Computed values

Nb4Ru5Ir (P-1), neutral Ir-on-Nb antisite (12-fold site), 30-atom cell, from the pure elements
functional: r2SCAN+rVV10
remark: doubtful: it includes the strain energy of another functional's geometry
defect formation energy: 0.86 eV

PtSi3P2 (P1), interstitial H, in the growth that favours it most
functional: r2SCAN with HSE06 band edges
remark: further charges may be stable
energy of defect formation with the Fermi level at the gap centre: 1.38 eV

TaRuPt2 (P4/mmm, no. 123)
functional: r2SCAN meta-GGA
bare plasma frequency ωpl: 4.56 eV
root-mean-square Fermi velocity: 4.37 ×10⁵ m/s
ρ0λ product: 11.5 ×10⁻¹⁶ Ω m²
minimum plasma energy ħω_p: 4.03 eV
maximum plasma frequency: 5.47 eV
product of resistivity and electron mean free path along the most favourable axis: 7.85 ×10⁻¹⁶ Ω m²

K2HgBr2Cl2 (C2/m, no. 12)
functional: DFT (PBEsol)
remark: doubtful
hole conductivity effective mass (directional harmonic mean): 1.305 m_0

Y4S3O4 (Amm2, no. 38)
functional: HSE06 hybrid DFT
calculated energy band gap: 3.15 eV

NaAlSbH (P63mc, no. 186), constrained to the NaAlAsH lattice
functional: DD-PBE0
calculated energy band gap: 1.68 eV

Sr3MoO6 (P21/c, no. 14)
functional: r2SCAN meta-GGA
atomic volume: 14.7 Å³/atom

double perovskite Sr2CaUO6, holes
functional: r2SCAN+SOC
900 K Seebeck coefficient when doped to 1e+18 carriers per cubic centimeter: 807 μV/K
900 K Seebeck coefficient when doped to 1e+19 carriers per cubic centimeter: 608 μV/K
900 K Seebeck coefficient when doped to 1e+20 carriers per cubic centimeter: 410 μV/K
900 K Seebeck coefficient when doped to 1e+21 carriers per cubic centimeter: 213 μV/K